DFT results

Formula, System, Method, Binding energy of one added H atom [eV], Volume that one added H atom takes up [Å³], Change of the cell's net moment with one H atom added [μB]
FeSi-type osmium monosilicide, H(i) defect, r²SCAN, -1.52, 3.8, 0.00